With r2SCAN+rVV10, we obtain for InTlNa2Se4 (space group I-4) a hole effective mass m_h* in the (001) plane of 1.2 m0 and a hole mass parallel to the c-axis of 0.40 m0.

Calculations on Ga2B2N3As (space group Imm2) with rev-vdW-DF2 yield a calculated energy band gap of 1.85 eV.

Calculations on silicon incorporated on the aluminum sublattice complexed with interstitial nitrogen in AlN with HSE06 yield a binding energy of the complex for Si_Al[+] + N_i[+] ⇌ (Si_Al–N_i)[2+] (energy released on pairing) of -0.65 eV, a binding energy of the complex for Si_Al[+] + N_i[0] ⇌ (Si_Al–N_i)[+] (energy released on pairing) of 0.27 eV and a binding energy of the complex for Si_Al[+] + N_i[-] ⇌ (Si_Al–N_i)[0] (energy released on pairing) of 1.24 eV.

Calculations on Zr4Co3Ru (space group Pmmm) with r2SCAN yield a N_4d(E_F) of Zr in states/(eV·Zr atom) of 0.69, a N_3d(E_F) of Co in states/(eV·Co atom) of 0.24 and a N_4d(E_F) of Ru in states/(eV·Ru atom) of 0.24.

With r2SCAN, we obtain for Bi2CaTeO8 (space group Cmmm) a per-atom electron population of the occupied Te(5p) states of 1.3, an E_F-referenced center of mass of the occupied Te 5p partial DOS of -6.27 eV, a per-atom electron population of the occupied O(2p) states of 5.0 and an E_F-referenced center of mass of the occupied O 2p partial DOS of -3.25 eV.

With r2SCAN with HSE06 band edges, we obtain for a hydrogen interstitial in beta-Y2Si2O7 (space group C2/m) a (+/-) charge transition level above the VBM of 4.22 eV and a (+/-) charge transition level below the CBM of 2.38 eV.

With r2SCAN, we obtain for W2Zr2C3 (space group C2/m) an E_f of -0.59 eV atom⁻¹.

With r2SCAN+rVV10, we obtain for Au2SiTe3 (space group Imm2) (remark: metallic, and in good metals electrons carry most of the heat) a bulk-to-shear modulus ratio of 3.43, a speed of longitudinal sound waves of 3.31 km/s, a transverse elastic wave velocity v_t of 1.51 km/s, a v_m of 1.71 km/s, a Debye characteristic temperature of 165 K and a κ_min of 0.37 W m⁻¹ K⁻¹.

Calculations on La5Ir2Zn5 (space group C2/m) with r2SCAN yield a calculated energy band gap of 0.00 eV.

Calculations on Sc2Au4ZnIn (space group R-3m) with r2SCAN yield a mean imaginary part of the interband dielectric function from 800 to 2500 nm of 34.

With DD-RSH-CAM, we obtain for HfSiO4 (space group F-43m) (+1.2% uniaxial strain along [110]) a calculated energy band gap of 9.49 eV. Experiment gives unstrained HfSiO4 (amorphous) a band gap of 6.0 eV.

With r2SCAN, we obtain for Cu3PdLa2Sb4 (space group P-4m2) an interband ε_2 at 3 eV of 13 and an interband ε_2 at 5 eV of 7.7.

Calculations on Fe4Si (space group I4/m) with r2SCAN yield a net magnetization of 2.01 Bohr magnetons per atom.

Calculations on GeSi2 (space group Imma) (at 6 GPa) with HSE06 yield a calculated lowest direct band-gap energy E_dir of 1.480 eV.

With HSE06 + spin-orbit coupling, we obtain for electrons as charge carriers in SrLiBS3 (space group Pnma) a thermoelectric power at 300 K and a carrier density of 1e+18 cm⁻³ of -510 uV/K, a thermoelectric power at 300 K and a carrier density of 1e+19 cm⁻³ of -314 uV/K, a thermoelectric power at 300 K and a carrier density of 1e+20 cm⁻³ of -140 uV/K and a thermoelectric power at 300 K and a carrier density of 1e+21 cm⁻³ of -51 uV/K.

With r2SCAN+U, we obtain for Fe2LaSrO6 (space group R32) an average Bader charge of Sr of 1.62 e, an average Bader charge of La of 2.17 e, an average Bader charge of Fe of 1.95 e and an average Bader charge of O of -1.28 e.

With r2SCAN with HSE06 band edges, we obtain for F on O's site in CaCo2O4 (space group Pnma) (site 4c at 0.3 0.25 0.85) (remark: further charges may be stable) a (+/0) charge transition level above the VBM of 1.91 eV and a (+/0) charge transition level below the CBM of 1.64 eV.

Calculations on Au2MgSc2 (space group P4/mbm) with r2SCAN yield a N_3d(E_F) of Sc in states/(eV·Sc atom) of 1.23 and a N_5d(E_F) of Au in states/(eV·Au atom) of 0.068.

Calculations on amorphous Si62Al38 oxide with r2SCAN+rVV10 (remark: a learned potential made the glass) yield a mass per unit volume of 2.33 g/cm^3.

With HSE06, we obtain for FeCN2 (space group P63/mmc) a mean altermagnetic spin-splitting energy calculated with the HSE06 hybrid functional of 0.046 eV.

With r2SCAN shifted to the HSE06 gap, we obtain for CaSiAs2 (space group I-42d) a calculated blueshift of the absorption onset from the bandgap of 0.82 eV, a direct absorption edge (α = 10 μm⁻¹) of 2.76 eV, an optical absorption coefficient for vertical transitions at a wavelength of 589 nm of 0.00 per μm and an ideal solar conversion efficiency of a 0.5 micron thick PV cell without phonon-assisted absorption of 8.9 %.

Calculations on PtCaGeSi2 (space group I4mm) with vdW-DF3-opt2 yield a mean atomic volume of 18.4 Å3/atom.

Calculations on V3PtC (space group Pm-3m) with r2SCAN yield a mean atomic volume of 12.4 Å3/atom.

Calculations on p-type conduction in SnHgS (space group P3m1) with r2SCAN + spin-orbit coupling (remark: The undoped crystal's own electrons and holes change the coefficient by 10 μV/K or more up to 10¹⁹ per cm³ at 600 K and up to 10¹⁹ at 900 K, and the second set's often at heavier doping and lower temperature too. Those values, of which some even have their sign reversed, hang on the gap, and on giving electrons and holes the same relaxation time. r2SCAN usually makes a gap too narrow. HSE06 gives these bands a gap of 0.62 eV) yield a maximum PF/τ at 300 K of 14 ×10¹⁰ W/(m K² s), a maximum PF/τ at 600 K of 29 ×10¹⁰ W/(m K² s) and a maximum PF/τ at 900 K of 46 ×10¹⁰ W/(m K² s).

Calculations on Ra2FeNpO6 (space group I4/mmm) with r2SCAN+U yield a convex hull distance ΔE_hull of 0.0 meV per atom, a theoretical density of 9.09 g/cm^3 and a formation enthalpy with spin-orbit coupling of -2.975 eV atom⁻¹.

With r2SCAN, we obtain for Nd2C3N6 (space group C2/m) an effective mass of electrons along the ab-plane normal of 0.33 m0, an electron effective mass m_e* along the b direction of 2.5 m0 and an a-axis electron effective mass of 3.6 m0.

With r2SCAN+rVV10, we obtain for InRbPo2 (space group I4/mcm) an in-plane electron effective mass m*_ab of 0.28 m0 and an electron effective mass along [001] of 0.24 m0.

With HSE06 + spin-orbit coupling, we obtain for ZnS0.875Te0.125/Al0.1875Ga0.8125P on ZnS0.875Te0.125(110) an E_v(first layer) - E_v(second layer) of -0.481 eV, a calculated E_g(first layer) of 2.621 eV and a calculated E_g(second layer) of 2.231 eV.

Calculations on WSrN3 (space group P1) with r2SCAN+rVV10 yield a G of 62 GPa and a tensile modulus of 157 GPa.

Calculations on a random solid solution of MgxMn1−xSe (x = 0.25) (space group F-43m) with r2SCAN+rVV10 yield a theoretical density of 4.19 g/cm^3.

Calculations on Ir10VTa (space group Imm2) (+3.6% biaxial strain in the (001) plane) with r2SCAN yield a unit cell dimension a of 8.565 Å, a unit-cell parameter b of 9.078 Å, a unit-cell edge length c of 4.651 Å, a theoretical density of 19.79 g/cm^3, an average nearest-neighbor distance of 2.700 Å and a shortest Ta–neighbor distance in the first coordination shell of 2.732 Å.

With r2SCAN, we obtain for BaCoN3 (space group Cmcm) an E_f of -0.40 eV atom⁻¹.